First-principles data

* tetragonal KCo2Se2 in I4/mmm, double counting: fixed, kelvin: 600: PBEsol+DMFT at 600 K with a fixed double counting electronic heat capacity coefficient by DMFT 83.0 mJ/(mol K²)